crystal; symmetry; theory; result
orthorhombic La2Se2S; #36; r²SCAN+rVV10; band centre from the valence band top (filled shells, S 3p) -2.07 eV
InSe (0001) (P63/mmc) grown on cubic CdS (111)A; -; r²SCAN+rVV10 with HSE06 band edges; "valence offset (film less substrate) -0.22 eV; conduction offset (film less substrate) -1.21 eV"
Ta2NbAu2; I4/mmm; DFT (r2SCAN); "electrons per atom (filled shells, Ta 5d) 3.9; band centre from the Fermi level (filled shells, Ta 5d) -2.29 eV; electrons per atom (filled shells, Nb 4d) 4.4; band centre from the Fermi level (filled shells, Nb 4d) -1.89 eV; electrons per atom (filled shells, Au 5d) 9.5; band centre from the Fermi level (filled shells, Au 5d) -5.36 eV"
monoclinic CoFe2Cu2; #10; DFT (r2SCAN); volume 12 Å³ per atom